r2SCAN+U gives Mn$_{3}$FeV$_{2}$F$_{12}$ [Cmm2, no. 35] a shear modulus of 30 GPa and a Young's modulus of 83 GPa.

r2SCAN gives Zr2Ni3Sn2 [R3m] a mean Bader basin volume (Zr) of 14.4 Å³, a mean Bader basin volume (Ni) of 15.3 Å³ and a mean Bader basin volume (Sn) of 22.2 Å³.

r2SCAN gives VRhPd [Cmcm] a theoretical band gap of 0.0 eV.

rev-vdW-DF2 gives cubic SrCl$_{2}$ (uniaxially strained by -2.4% along [110]) a lowest optical phonon at the zone centre (negative if imaginary) of 136.4 cm⁻¹.

SCAN predicts that InGaPAs [Pmn21] has a formation energy of -0.4 eV per atom.

r2SCAN predicts that Ca$_{12}$Be$_{17}$O$_{29}$ [F$\bar{4}$3m, no. 216] (for T = 300 K) has a median free path (heat carriers) of 46 nm, a median speed (heat carriers) of 4.7 km/s and a median lifetime (heat carriers) of 9.8 ps.

r2SCAN gives RbCdClBr2 [P21/m] (+0.75% biaxial strain in the (001) plane) a lowest optical phonon at the zone centre (negative if imaginary) of 37.66 cm⁻¹, a mean electronic relative permittivity of 3.019 and a long-wavelength refractive index (mean over directions) of 1.738.

r2SCAN+D3(BJ) predicts that a nanosheet of MoVS$_{3}$Se [Pm, no. 6] (layer number N = 1) has a formation energy of -0.9 eV per atom.